With r²SCAN, we obtain for YMgFe (Cmcm) a mean spins with what they induce (Fe) of 1.85 μB.

Calculations on Cr2C (P-31m) with r²SCAN (remark: With all its spins parallel, the crystal lies 104 meV per spin above this order in r2SCAN, which is far less than in the model. So its spins don't follow the model, and none of these values can be relied on) yield a mean spins with what they induce (Cr) of 1.9 μB.

Calculations on CoTe (P6₃/mmc) with r²SCAN (remark: With all its spins parallel, the crystal lies 9.5 meV per spin above this order in r2SCAN, which is far less than in the model. So its spins don't follow the model, and none of these values can be relied on) yield a mean spins with what they induce (Co) of 1.42 μB.

With r²SCAN+rVV10, we obtain for CrSeI (Cmcm) a mean spins with what they induce (Cr) of 3 μB.

With r²SCAN, we obtain for AgPdF₄ (I4/mcm) a mean spins with what they induce (Pd) of 1 μB.

With r²SCAN+U, we obtain for Na₂MgMn₂O₆ (C2/m) a mean spins with what they induce (Mn) of 3 μB.

Calculations on Tl₂VHCl₆ (P2₁/c) with r²SCAN+U+rVV10 yield a mean spins with what they induce (V) of 2 μB.

With r²SCAN+U, we obtain for II-NaFeP₂O₇ a mean spins with what they induce (Fe) of 5 μB.

Calculations on SrFeO3 (C2221) with r²SCAN+U yield a mean spins with what they induce (Fe) of 4 μB.

With r²SCAN+U+rVV10, we obtain for HgFe₂Cl₈ (C2/m) a mean spins with what they induce (Fe) of 5 μB.

Calculations on A15 Ti₃Pd with r²SCAN yield a mean spins with what they induce (Ti) of 0.56 μB.

Calculations on BaTcF₆ (R3̄) with r²SCAN yield a mean spins with what they induce (Tc) of 3 μB.

Calculations on Ca(VO)₂(PO₄)₂ (Fdd2) with r²SCAN+U yield a mean spins with what they induce (V) of 1 μB.

Calculations on InCrS₃ (Cmc2₁) with r²SCAN+rVV10 yield a mean spins with what they induce (Cr) of 3 μB.

Calculations on MnFeN₂ (I4̄2d) with r²SCAN yield a mean spins with what they induce (Mn) of 2.78 μB and a mean spins with what they induce (Fe) of 3.77 μB.

Calculations on RhTi₂Te₄ (C2/m) with r²SCAN yield a mean spins with what they induce (Ti) of 0.85 μB.